- barium calcium phosphide (BaCa₂P₂) (P3̄m1), n-type conduction: r²SCAN+SOC Seebeck coefficient (1e+18 cm⁻³ doping, 300 K) -535 uV/K, Seebeck coefficient (1e+19 cm⁻³ doping, 300 K) -338 uV/K, Seebeck coefficient (1e+20 cm⁻³ doping, 300 K) -156 uV/K, Seebeck coefficient (1e+21 cm⁻³ doping, 300 K) -43 uV/K
- Ba2ScSbO6 (Fm-3m): r²SCAN mean atomic volume 13.9 Å³ per atom
- PtAg3 (Pm-3m), Lu substituting for Pt, 1 in 8: GGA-PBEsol reflectance at 589 nm 65.43 %, refractive index at a wavelength of 589 nm 1.840, extinction coefficient κ (λ = 589 nm) 3.637, refractive index at a wavelength of 193 nm 1.259, extinction coefficient κ (λ = 193 nm) 1.420
- Zn₄SeS₃ (P4̄3m), point defect N_{S}: r²SCAN with HSE06 band edges acceptor ionization energy (1-/0) 0.30 eV, acceptor level (1-/0) below Ec 2.73 eV
- Sc-Mo-Al compound Sc₂MoAl₃ (R3̄m): DFT-LDA mean atomic volume 17.1 Å³ per atom
- Cu₂Al₂TeSe₃ (C2), point defect Si_{Al}: HSE donor level (0/1+) above Ev 1.58 eV, donor ionization energy (0/1+) 0.51 eV, acceptor ionization energy (1-/0) 1.62 eV, acceptor level (1-/0) below Ec 0.47 eV
- HfO2 (Pca21), Sr on Hf's site next to Ta on Hf's site: PBE0 double acceptor level (2-/1-) above Ev 5.37 eV
- K2SnBr4 (C2/m): HSE formation energy per atom -1.45 eV per atom